Calculated properties

* S2 W1, 2D slab, 2L, parallel, top-layer S over bottom-layer W: LDA bilayer binding energy 0.194 J m-2
* sulvanite-type Cu3TaSe4: r²SCANh net magnetization 0.00 μB per atom
* Ag1 Cu1 F4 [#2]: r²SCAN crystal density 5.17 g/cc, cohesion energy 3.28 eV per atom
* Pt1 Y1 [#63]: PBEsol resistivity of a square wire of width 8 nm at 300 K 18.9 μΩ-cm
* Ca1 Hg1 O2 [#166]: PBE0 computed smallest direct gap 5.02 eV, crystal density 6.49 g/cc
* Al1 Li2 Zn1 [#51], 2/2 SL: PBEsol λ_e-ph 0.301, electronic MFP λ_e (T = 300 K) 17.04 nm
* Na1 Pt2 Sb2 Y1 [#194]: r²SCAN V/N 23.1 A^3/atom
* Co1 Na1 Ni3 O8 [#164]: r²SCAN+rVV10 crystal density 4.88 g/cc, signed distance to the hull of all other phases (positive above) 1 meV/atom, cohesion energy 4.55 eV per atom